First-principles data

Crystal  Symmetry  Theory  Result
CuMg3Cl8  C2/m  r2SCAN+rVV10  conventional cell volume (24 atoms) 520.6 Å³
TlYbO2 (thallium ytterbium oxide)  R-3m, no. 166  DFT (PBEsol)  cell volume (hexagonal axes, 12 atoms) 188.9 Å³
Rb3SiTe3  C2/m, no. 12  r2SCAN meta-GGA  unit cell volume (28 atoms) 1165 Å³
RbAgO (rubidium silver oxide)  I4/mmm, no. 139  r2SCAN meta-GGA  unit-cell volume (24 atoms) 585.7 Å³
PdPt3Se8 (palladium platinum selenide)  R-3, no. 148  MACE-MPA-0 (machine-learned potential)  unit cell volume (hexagonal axes) 720.8 Å³; number of atoms in the cell 36; volume per atom 20.02 Å³
ScAlN2  C2/m  r2SCAN+D3(BJ)  volume of the conventional unit cell (24 atoms) 234.7 Å³
NaZnAlN2 (sodium zinc aluminum nitride)  P21/c, no. 14  r2SCAN meta-GGA  unit cell volume 236.0 Å³; number of atoms in the cell 20
HfWC (hafnium tungsten carbide)  P3m1, no. 156  r2SCAN meta-GGA  unit cell volume (3 atoms) 41.94 Å³; volume per atom 13.98 Å³
Ta4CoSe2 (tantalum cobalt selenide)  I4/mmm, no. 139  r2SCAN+rVV10  conventional cell volume (Z = 2) 249.5 Å³
Pb2SrCl6 (lead strontium chloride)  I4/mmm, no. 139  r2SCAN meta-GGA  volume of the conventional unit cell 589.6 Å³; number of atoms in the cell 18
Ca2AuTe (calcium gold telluride)  Cmcm, no. 63  r2SCAN+rVV10  volume of the unit cell (Z = 4) 458.6 Å³
MnK2Cl5Br  I4mm, no. 107  r2SCAN+rVV10  unit cell volume (Z = 2) 452.3 Å³